DFT results

[r2SCAN+U] O20 Si1 V7 (100) surface [No. 2], on: anion: energy of adsorption Ead of H bound to an anion = -2.75 eV